Computed values

Within LDA, Sc₃Ru₂Co (Cmmm) (remark: doubtful: it includes the strain energy of another functional's geometry) is found to have a ΔEf of -0.47 eV/atom. When unstrained ZnAl2O4 (spinel, Fd-3m) is measured, the static permittivity is 8.71 (microwave frequency, transparent SPS ceramic). Within r2SCAN+D3(BJ), ZnAl2O4 spinel (Fd-3m) (-2.25% uniaxial strain along [111], other dimensions held) is found to have a static k value of 8.1. tetragonal tungsten bronze Ba₃TiTa₄O₁₅ (P4/mbm) was studied in r2SCAN, where its electron effective mass in the ab plane equals 1.7 mₑ and its conduction-band effective mass along c equals 0.45 mₑ. Within r2SCAN with spin–orbit coupling, holes in Hg₂BeTe₃ (Cmc2₁) (remark: The undoped crystal's own electrons and holes change the coefficient by 10 μV/K or more up to 10¹⁸ per cm³ at 900 K, and the second set's often at heavier doping and lower temperature too. Those values hang on the gap, and on giving electrons and holes the same relaxation time. r2SCAN usually makes a gap too narrow. HSE06 gives these bands a gap of 0.93 eV) is found to have a Seebeck coefficient α for a doping density of 1e+18/cm³ at 300 K of 350 uV/K, a Seebeck coefficient α for a doping density of 1e+19/cm³ at 300 K of 181 uV/K, a Seebeck coefficient α for a doping density of 1e+20/cm³ at 300 K of 87 uV/K and a Seebeck coefficient α for a doping density of 1e+21/cm³ at 300 K of 23 uV/K.